Within r²SCAN, brannerite-type V2MgO6 is found to have a bulk modulus of 59 GPa.
Sn5PdCa3 (P-62m) was studied in r²SCAN, where its bulk modulus equals 53 GPa.